First-principles data

With HSE06 hybrid DFT, we obtain for Mn6(P3O10)(P2O7)2 (P21/m) a maximum absolute site-projected moment within Mn spheres of 4.20 μ_B. With HSE06 hybrid DFT, we obtain for ZnMn₂(PO₄)₂·H₂O (P2₁/c) a maximum absolute site-projected moment within Mn spheres of 4.28 μ_B. With HSE06 hybrid DFT, we obtain for Rb₂NiSnF₆ (Fm3̄m) a maximum absolute site-projected moment within Ni spheres of 1.75 μ_B. Calculations on Sr₂CeRhO₆ (P2₁/c) with HSE06 hybrid DFT yield a maximum absolute site-projected moment within Rh spheres of 0.60 μ_B. With HSE06 hybrid DFT, we obtain for CrP₃O₉ (Cc) a maximum absolute site-projected moment within Cr spheres of 2.45 μ_B. With HSE06 hybrid DFT, we obtain for Ce4CO3 (R-3m) a maximum absolute site-projected moment within Ce spheres of 0.94 μ_B. With HSE06 hybrid DFT, we obtain for Ag₂TiF₇ (C2/c) a maximum absolute site-projected moment within Ag spheres of 0.32 μ_B and a maximum absolute site-projected moment within F spheres of 0.17 μ_B. Calculations on KTl3Mn2Cl9 (P-3m1) with HSE06 hybrid DFT yield a maximum absolute site-projected moment within Mn spheres of 4.15 μ_B.